Computed values

Formula, Space group, System, Theory, Result
titanium niobium carbide Ti3NbC4, No. 65, -, r2SCAN, 3d-projected electron count per Ti site in the occupied bands 2.7; 4d-projected electron count per Nb site in the occupied bands 3.9; 2p-projected electron count per C site in the occupied bands 3.3; occupied C 2p band center relative to the Fermi level -3.66 eV
Ba4Sr5Ca3, P-1, -, r2SCAN, theoretical E_gap 0.00 eV
calcium palladium silver silicide CaPdAgSi2, -, "(100) film, ~10 Å thick, outermost Ag replaced by Cu", PBEsol, ⟨dNN⟩ 2.527 Å; thickness d from the bottommost to the topmost atom 8.787 Å; substituent–host NN distance in the slab 2.336 Å
Ba3Mn2IrO9, R-3m, -, r2SCAN+U shifted to the HSE06 gap, long-wavelength limit of the optical refractive index n∞ 2.39; ion-clamped dielectric constant 5.70; refractive index n (λ = 589 nm) 2.75; long-wavelength Δn 0.345; birefringence (λ = 589 nm) 0.948; energy at which direct absorption first reaches 1 per micrometre 1.69 eV